Computed values

Q: What does r²SCAN+rVV10 give for tetragonal AgInSe2(103) deposited on tetragonal CuInTe2(103)?
A: The work of separation is 1.27 J m-2, the smallest atom-to-atom distance between the two slabs is 2.42 angstrom and the interfacial dipole shift is 0.65 eV.

Q: What does r²SCAN+rVV10 give for a RuAl(110) coating on Sr-terminated orthorhombic perovskite-structured SrHfO3(101) (remark: this method failed a lab check: a work of adhesion's change between two substrates)?
A: The work of separation is 1.11 J m-2, the metal–substrate work of adhesion W_a (not exceeding 2σ_metal) is 1.11 J m-2 and the Young–Dupré contact angle is 126 °.

Q: What does r²SCAN+rVV10 give for cubic SrF2(110) deposited on tetragonal BaTiO3(110)?
A: The work of separation is 0.907 J m-2, the shortest nearest-neighbour distance across the interface is 2.40 angstrom and the interface dipole potential step ΔV is -1.43 eV.

Q: What does r²SCAN+rVV10 give for tetragonal TaRu(101) deposited on tetragonal MoO2(100)?
A: The work of separation is 2.59 J m-2, the shortest nearest-neighbour distance across the interface is 1.90 angstrom and the Φ(TaRu) − Φ(MoO2) is -1.42 eV.

Q: What does r²SCAN+rVV10 give for C2/m SrBi2O4(100) on R-3m KDyS2(10-14)?
A: The work of separation is 0.39 J m-2, the shortest nearest-neighbour distance across the interface is 2.29 angstrom and the interface dipole potential step ΔV is -0.65 eV.

Task: estimate the r²SCAN+rVV10 result for Fm-3m CsH(100) on Fddd BaAu2P4(001).
Answer: work of separation 0.716 J m-2, shortest nearest-neighbour distance across the interface 1.45 angstrom and interface dipole potential step ΔV -2.49 eV

Task: estimate the r²SCAN+rVV10 result for Fd-3m ZrMo2(111) on P6/mmm MgB2(10-11), fit 4.
Answer: work of separation 3.84 J m-2, shortest nearest-neighbour distance across the interface 2.12 angstrom and Φ(ZrMo2) − Φ(MgB2) 1.19 eV

Task: estimate the r²SCAN+rVV10 result for a Pb(111) coating on Si-terminated caesium chloride-structured RuSi(111).
Answer: work of separation 1.27 J m-2, metal–substrate work of adhesion W_a (not exceeding 2σ_metal) 0.93 J m-2, Young–Dupré contact angle 0 ° and separation between the metal and substrate slabs 2.28 angstrom